Calculated properties

We ran r2SCAN on MnNi5As in P4/mmm, tetragonal and found that its Ni–As nearest-neighbor distance is 2.33 Å, its Mn–Ni nearest-neighbor distance is 2.53 Å and its minimum Ni–Ni interatomic distance is 2.53 Å.
We ran r2SCAN on Hf3Co8Ga in R3m, rhombohedral and found that its minimum Co–Co interatomic distance is 2.40 Å, its Co–Ga nearest-neighbor distance is 2.75 Å and its Hf–Co nearest-neighbor distance is 2.75 Å.